AlIn2As3 (space group P6_322)
functional: HISS
volume of the unit cell: 254.8 Å³
number of atoms in the cell: 12